Computed values

Al3Ti8 (space group C2/m) | r2SCAN | worst-axis ρ0λ: 58.6 ×10⁻¹⁶ Ω m²
Tl4CdV5O15Cl (space group P4) | r2SCAN | dE_g/dP: -148 meV/GPa | computed dE_g/d ln V: 3.88 eV | computed dE_g^dir/d ln V: 3.59 eV | bulk modulus −V(∂P/∂V): 26.3 GPa